Simulation summary

| crystal | space group | case | theory | core-electron binding energy (CEBE) measured from the Fermi level [eV] | BE shift [eV] | initial-state contribution to the core-level shift [eV] | relaxation contribution to the binding energy shift [eV] |
|---|---|---|---|---|---|---|---|
| Ba2 Nb5 O9 | P4/mmm | Ba 3d, reference: barium, in space group 229 | DFT (r2SCAN) | 780.75 | 0.25 | -1.13 | 1.39 |